- Cu3Ge in Pm-3m: WC unit cell volume 49.82 Å³, number of formula units Z 1, volume per atom 12.46 Å³
- γ′-Pt₃Al: PBEsol unit cell volume 58.08 Å³, number of formula units Z 1
- zinc antimonide ZnSb₂ in I4₁22: optB88-vdW unit cell volume (12 atoms) 342.4 Å³
- Zr2CSb in P63/mmc: AM05 unit cell volume 139.5 Å³, number of formula units Z 2
- CuAl in Pm-3m: EAM (force field) unit cell volume (2 atoms) 22.91 Å³
- yttrium rhenium rhodium silicide YReRh₂Si₂ in Cmmm: PET-OMat-S (machine-learned potential) unit cell volume 197.4 Å³, number of atoms in the cell 12
- strontium lanthanum indium telluride Sr₂LaInTe₄ in P2/m: PET-OMat-S (machine-learned potential) unit cell volume (8 atoms) 299.6 Å³
- Rb2GeClBr3 in Immm: AM05 unit cell volume 495.2 Å³, number of formula units Z 2, volume per atom 35.37 Å³
- Au3Ag4 in Immm: PBEsol unit cell volume (14 atoms) 234.2 Å³, volume per atom 16.73 Å³
- lithium aluminum telluride LiAlTe₂ in I4̄2d: r2SCAN+rVV10 unit cell volume (Z = 4) 474.4 Å³, volume per atom 29.65 Å³
- SnGe₂Si₂C in Cm: PET-OMAD-S (machine-learned potential) unit cell volume 225.7 Å³, number of formula units Z 2, volume per atom 18.81 Å³
- Ba₉Cd₄Sb₈Te in Pbam: r2SCANh unit cell volume (Z = 2) 1675 Å³
- In2GaAlSb4 in Cm: vdW-DF-C09 unit cell volume 518.2 Å³, number of formula units Z 2, volume per atom 32.39 Å³
- Ti4VCN4 in R3m: SCAN unit cell volume (hexagonal axes) 282.0 Å³, number of atoms in the cell 30
- Sc₆IrTeSe in P6̄2c: r²SCAN unit cell volume 382.3 Å³, number of formula units Z 2, volume per atom 21.24 Å³
- indium aluminum antimonide InAl₂Sb₃ in Cc: r2SCAN+rVV10 unit cell volume 739.7 Å³, number of atoms in the cell 24, volume per atom 30.82 Å³
- MgBr₂O₄ in P2₁/c: r²SCAN unit cell volume 234.5 Å³, number of formula units Z 2
- TiZrSi₂O₈ in I4̄m2: SevenNet-0 (machine-learned potential) unit cell volume 256.5 Å³, number of atoms in the cell 24
- Fr2K2OI2 in I4/mmm: HSE06 unit cell volume (14 atoms) 595.9 Å³
- Nb₂WAu₂ intermetallic in P4/nmm: r²SCAN unit cell volume 172.9 Å³, number of atoms in the cell 10
- HfSiC₂ in P6₃mc: PBEsol unit cell volume (8 atoms) 103.8 Å³
- CsRb2K3Cl6 in C2/m: r2SCAN+rVV10 unit cell volume (Z = 2) 807.4 Å³
- YNbPd2Se5 in C2: r2SCAN+rVV10 unit cell volume (Z = 16) 3240 Å³
- NbN in P63mc: r²SCAN unit cell volume 52.51 Å³, number of atoms in the cell 4, volume per atom 13.13 Å³
- rocksaline MgWN₂: SevenNet-0 (machine-learned potential) unit cell volume (8 atoms) 79.33 Å³
- Ta2Mn in I4/mmm: vdW-DF-cx unit cell volume 91.66 Å³, number of atoms in the cell 6, volume per atom 15.28 Å³
- BaSiAs₂O₈ in C2/m: HSE06 unit cell volume (24 atoms) 325.1 Å³
- WTi3N4 in Pmm2: PBEsol unit cell volume (Z = 1) 76.78 Å³
- tin bismuth zirconium oxide SnBi₂ZrO₆ in R3: PBEsol unit cell volume (hexagonal axes) 449.8 Å³, number of atoms in the cell 30
- niobium tungsten boride Nb₃WB₄ in Cm: MS-PBEl unit cell volume (Z = 2) 177.0 Å³
- TaNb intermetallic in Fd3̄m: AM05 unit cell volume (16 atoms) 281.7 Å³
- zirconium nickel oxide Zr₃NiO in Cmcm: PBEsol unit cell volume (20 atoms) 312.6 Å³